tetragonal RbLiU2Se5 (space group I4/mcm) | r2SCAN+rVV10 | other spins edge below the valence band top 0.24 eV | other spins edge above the conduction band bottom 0.76 eV
CrTi3Sn2(PO4)6 (space group R3) | r2SCAN+U | other spins edge below the valence band top 2.54 eV | other spins edge above the conduction band bottom 0.26 eV
monoclinic Na3Ce2NpS6 (space group C2/m) | DFT (r2SCAN) | other spins edge below the valence band top 2.19 eV | other spins edge above the conduction band bottom 0.33 eV
monoclinic C12H12CoO6 (space group P2_1/c) | r2SCAN+rVV10 | other spins edge below the valence band top 0.69 eV | other spins edge above the conduction band bottom 0.06 eV
triclinic HgNpCl5 (space group P-1) | r2SCAN+rVV10 | other spins edge below the valence band top 0.46 eV | other spins edge above the conduction band bottom 0.59 eV
Ba3FeGe5O14 (space group C2) | r2SCAN+U | other spins edge below the valence band top 1.29 eV | other spins edge above the conduction band bottom 0.00 eV
tetragonal K2V3O8 (space group P4bm) | r2SCAN+U | other spins edge below the valence band top 2.09 eV | other spins edge above the conduction band bottom 0.06 eV
triclinic Gd3Y5O12 (space group P1) | DFT (r2SCAN) | other spins edge below the valence band top 0.09 eV | other spins edge above the conduction band bottom 0.03 eV
monoclinic CaCoTeO6 (space group C2) | r2SCAN+U | other spins edge below the valence band top 0.16 eV | other spins edge above the conduction band bottom 0.25 eV
triclinic C10H18Cl3EuN2O5 (space group P-1) | r2SCAN+rVV10 | other spins edge below the valence band top 0.01 eV | other spins edge above the conduction band bottom 2.95 eV
triclinic C14H18Cl2CrN2 (space group P-1) | r2SCAN+rVV10 | other spins edge below the valence band top 1.40 eV | other spins edge above the conduction band bottom 0.11 eV
LiCm2RuO6 (space group P21/c) | DFT (r2SCAN) | other spins edge below the valence band top 0.07 eV | other spins edge above the conduction band bottom 2.38 eV
orthorhombic KYb2F7 (space group Cmmm) | DFT (r2SCAN) | other spins edge below the valence band top 1.01 eV | other spins edge above the conduction band bottom 4.58 eV
monoclinic Mo2O2(PO4)(P2O7) (space group Cc) | r2SCAN+U | other spins edge below the valence band top 1.05 eV | other spins edge above the conduction band bottom 0.07 eV
monoclinic Ba2AcUO6 (space group P2_1/c) | r2SCAN+U | other spins edge below the valence band top 1.14 eV | other spins edge above the conduction band bottom 0.21 eV
orthorhombic LaGd3O4Cl4 (space group Amm2) | DFT (r2SCAN) | other spins edge below the valence band top 0.02 eV | other spins edge above the conduction band bottom 0.12 eV
monoclinic C4H12CuN2O4 (space group P2_1/c) | r2SCAN+rVV10 | other spins edge below the valence band top 0.71 eV | other spins edge above the conduction band bottom 2.37 eV
CuZnRuO4 (space group Imma) | r2SCAN+U | other spins edge below the valence band top 0.25 eV | other spins edge above the conduction band bottom 0.67 eV
NaCeCdCl6 (space group P-31c) | r2SCAN+U | other spins edge below the valence band top 1.97 eV | other spins edge above the conduction band bottom 0.75 eV
orthorhombic Rb5Te2Br2 (space group Cmce) | r2SCAN+rVV10 | other spins edge below the valence band top 0.64 eV | other spins edge above the conduction band bottom 1.06 eV
triclinic C10H18Cu3N4O16P4 (space group P-1) | r2SCAN+rVV10 | other spins edge below the valence band top 0.09 eV | other spins edge above the conduction band bottom 0.27 eV
trigonal TlMgNpBr6 (space group P-31c) | r2SCAN+U | other spins edge below the valence band top 0.87 eV | other spins edge above the conduction band bottom 0.75 eV
rhombohedral Ba3CaIrO6 (space group R-3c) | DFT (r2SCAN) | other spins edge below the valence band top 0.15 eV | other spins edge above the conduction band bottom 2.33 eV
CsAgV2Cl8 (space group P-3) | r2SCAN+U+rVV10 | other spins edge below the valence band top 0.69 eV | other spins edge above the conduction band bottom 0.83 eV
Hg3VO2F6 (space group C2/m) | r2SCAN+U+rVV10 | other spins edge below the valence band top 1.06 eV | other spins edge above the conduction band bottom 0.03 eV
monoclinic K3MnCl6 (space group P2_1/c) | r2SCAN+U+rVV10 | other spins edge below the valence band top 0.58 eV | other spins edge above the conduction band bottom 2.67 eV
tetragonal NaPuW2O8 (space group I-4) | r2SCAN+U | other spins edge below the valence band top 2.42 eV | other spins edge above the conduction band bottom 0.57 eV
PuBr4 (space group C2/m) | r2SCAN+rVV10 | other spins edge below the valence band top 0.26 eV | other spins edge above the conduction band bottom 1.27 eV
Mn5VCl12 (space group C2/m) | r2SCAN+U+rVV10 | other spins edge below the valence band top 1.14 eV | other spins edge above the conduction band bottom 0.39 eV
triclinic Cd2Cr3O8 (space group P-1) | r2SCAN+U | other spins edge below the valence band top 1.00 eV | other spins edge above the conduction band bottom 1.76 eV
monoclinic K3Ca(PO4)2 (space group C2/m) | DFT (r2SCAN) | other spins edge below the valence band top 0.08 eV | other spins edge above the conduction band bottom 5.20 eV
monoclinic PbCo2(HPO4)(PO4)(OH)·H2O (space group P2_1/m) | r2SCAN+U | other spins edge below the valence band top 0.00 eV | other spins edge above the conduction band bottom 0.18 eV